First-principles data

L12 AlNi3, +1.2% biaxial strain in the (110) plane / DFT-r2SCAN / frequency of the lowest Γ-point optical mode (negative values denote imaginary frequencies): 210.2 1/cm
tetragonal Pt4IrRh4 (I4/mmm) / DFT-r2SCAN / ε′(633 nm): -30 / imaginary permittivity ε″ at 633 nm: 28
triclinic Cu5Ba10O17 (P-1), neutral point defect V_O, site 2i at 0.41 0.3 0.7, O-rich / DFT-r2SCAN / energy of formation: 0.3 eV
TiRuPtAl (I-4m2) / HISS / V/N: 14 Å³/atom
monoclinic MoCrLi4O6 (C2) / r2SCAN+U / net magnetic moment μ: 0.0 μB/atom
GdInCl6 (C2) / r2SCAN+rVV10 / ⟨V_Bader⟩(Gd): 16.2 Å3 / ⟨V_Bader⟩(In): 13.5 Å3 / ⟨V_Bader⟩(Cl): 32.4 Å3
triclinic CsAsBrF3 (P-1) / DFT-r2SCAN / elastic tensor component C24: -0.2 GPa / elastic tensor component C25: 0.1 GPa / elastic tensor component C26: -0.9 GPa / elastic tensor component C34: -4.2 GPa / elastic tensor component C35: 0.3 GPa / elastic tensor component C36: -2.8 GPa
rhombohedral Y8P3Se4S (R-3m) / DFT-r2SCAN / density of electronic states at εF: 0.29 per eV per atom
orthorhombic AlGa7Sb8 (Pmm2), neutral point defect V_Ga (site 2 of 5), 32-atom cell, from the pure elements / r2SCAN+D3(BJ)-ATM+SOC (remark: doubtful: it includes the strain energy of another functional's geometry) / energy of formation: 2.5 eV
Hf(0001)/TlInTe2(100) contact / r2SCAN+rVV10 with HSE06 band edges (remark: this method failed a lab check: a barrier's change between two metals on one substrate) / electron injection barrier: 0.11 eV / hole injection barrier: 0.80 eV
orthorhombic LaAs2 (Cmce) / r2SCAN+rVV10 / calculated E_gap: 0.0 eV
Cs3Te2S (P-62m) / r2SCAN+rVV10 / DOS effective mass md* of the conduction band: 0.96 m0 / effective density of states in the conduction band at 300 K: 2.3e+19 per cm³ / energy separation between the two lowest conduction bands: 0.07 eV / effective hole mass: 2.2 m0 / hole density-of-states effective mass: 6.3 m0 / 300 K effective density of valence-band states NV: 4e+20 per cm³
tetragonal NbLi2RbS4 (I-42m) / r2SCAN+rVV10 / E_form: -1.4 eV/atom
hexagonal CdCuSi3As5 (P63/mmc) / r2SCAN+rVV10 / crystallographic density Dx: 5.11 g/cc / decomposition energy (negative if stable): 269 meV per atom / cohesive energy: 3.39 eV/atom / density of states at the Fermi level: 0.09 per eV per atom
orthorhombic RuRb3H7 (Fmm2) / r2SCAN shifted to the HSE06 gap / static refractive index n(0): 1.79 / ε_inf: 3.20 / index of refraction n for 589 nm light: 1.83 / Δn (long-wavelength limit): 0.022 / double refraction for 589 nm light: 0.031 / Abbe value: 28
rhombohedral Pt6Sc2B (R-3m) / DFT-r2SCAN / bulk modulus: 213 GPa
monoclinic C12H14O4Zn (Cc) / r2SCAN+rVV10 / E_exf: 13.4 meV/Å^2 / exfoliation energy: 11 meV per atom / single-layer ionisation potential: 6.33 eV / depth of the monolayer conduction band minimum below the vacuum level: 1.17 eV / monolayer thickness between outermost atomic centers: 10.91 Å
Rh5GaSn2 (Pbam) / DFT-r2SCAN / EFG Vzz (Ga): 4.93 ×10²¹ V/m² / EFG asymmetry (Ga): 0.35 / absolute value of eQV_zz/h at the gallium nucleus: 20.4 MHz / maximum gallium nuclear quadrupole resonance (NQR) frequency: 10.4 MHz / EFG Vzz (Sn): 8.20 ×10²¹ V/m² / EFG asymmetry (Sn): 0.42
orthorhombic AuRbCs3Br3 (Amm2) / optB86b-vdW (remark: doubtful: it includes the strain energy of another functional's geometry) / mixing energy relative to Cs4AuBr3 and Rb4AuBr3 in the Cmmm structure: 3.648 meV per atom
triclinic C10H18N8O14U (P-1) / DFT-HSE06 / calculated Eg (direct): 3.65 eV / bandgap calculated with spin–orbit coupling (SOC): 3.46 eV / calculated smallest same-k valence-to-conduction gap with SOC: 3.46 eV
trigonal AlSi2C2N (P3m1) / DFT-HSE06 / net magnetic moment μ: 0.0 μB/atom
LaCoNi2 (R-3m) / DFT-r2SCAN / bulk modulus: 98 GPa
orthorhombic Ba3Sb4 (Fdd2), (101) face, terminated by Sb over Sb and Ba, from the bulk band edges / DFT-HSE06 / VBM depth below vacuum: 3.9 eV
monoclinic TiAl10Ba3O20 (C2/m), at 600 K / DFT-r2SCAN / phonon thermal conductivity: 2.7 W/mK / isotopically pure κph: 2.7 W/mK / phonon thermal conductivity κph in grains of size 100 nm: 2.2 W/mK / lattice thermal diffusivity αL: 0.89 mm²/s / heat capacity at constant volume (Cv): 2.99 MJ/(m³ K) / heat-capacity-weighted anharmonic phonon linewidth as a percentage of frequency: 3.6